[DFT (r2SCAN)] weberite-type Na₂Te₂O₇: E(VB) − E(VB−1) = 0.05 eV
[DFT (PBEsol)] orthorhombic SrAuGa₂Sn(100) (Imm2, #44), 6.5 Å slab: surface energy = 0.83 J/m2